DFT results

At the DFT (r2SCAN) level, LaAuS<sub>2</sub> [Pbcm] shows an occupied S 3p band centre relative to the VBM of -2.69 eV.
At the DFT (r2SCAN) level, MnPaSe3 [Cmcm] shows an occupied Se 4p band centre relative to the VBM of -3.64 eV.
According to r2SCAN+rVV10, RbSn<sub>2</sub>BrCl<sub>4</sub> [I4/mcm] has an occupied Br 4p band centre relative to the VBM of -2.28 eV, a n(Cl 3p) per atom summed over filled states of 5.5 and an occupied Cl 3p band centre relative to the VBM of -2.02 eV.
According to r2SCAN+rVV10, CsNiPuS3 [Cmcm] has an occupied Pu 5f band centre relative to the VBM of -1.42 eV, a n(S 3p) per atom summed over filled states of 4.6 and an occupied S 3p band centre relative to the VBM of -3.27 eV.
At the r2SCAN+rVV10 level, CsGdHgS<sub>3</sub> [Cmcm] shows an occupied Hg 5d band centre relative to the VBM of -6.42 eV, a n(S 3p) per atom summed over filled states of 4.9 and an occupied S 3p band centre relative to the VBM of -1.59 eV.
At the r2SCAN+rVV10 level, RbCaGaTe<sub>3</sub> [Cmcm] shows an occupied Te 5s band centre relative to the VBM of -10.46 eV, a n(Te 5p) per atom summed over filled states of 4.8 and an occupied Te 5p band centre relative to the VBM of -1.77 eV.
At the DFT (r2SCAN) level, SrCuAsSe<sub>3</sub> [P2<sub>1</sub>/m] shows an occupied Se 4p band centre relative to the VBM of -3.39 eV.
According to r2SCAN+rVV10, Rb<sub>5</sub>InS<sub>4</sub> [P2<sub>1</sub>/m] has an occupied S 3p band centre relative to the VBM of -0.68 eV.